D03 Ta3W [Fm-3m] by r2SCAN meta-GGA => magnetic moment 0.00 μB per formula unit
GdTa3Ge [Pmmn] by r2SCAN meta-GGA => total magnetic moment 0.00 μB/formula unit
scheelite-type silver pertechnetate [I4_1/a] by r2SCAN meta-GGA => total spin moment 0.00 μB/formula unit
BaAg2Hg2S4 [P4/nbm] by r2SCAN meta-GGA => total magnetic moment 0.00 μB per formula unit
Er6PtCl10 [P-1] by r²SCAN+rVV10 (remark: 4f moments left out) => net magnetic moment 0.00 μB per formula unit
Sr2ZnTeO6 [Fm-3m] by r2SCAN meta-GGA => total spin moment per formula unit 0.00 μB
LuFeAl [Amm2] by GGA-PBE => total spin moment per formula unit 1.5 μB
Al2IrO6 [P321] by r2SCAN meta-GGA => net magnetisation 0.00 μB per formula unit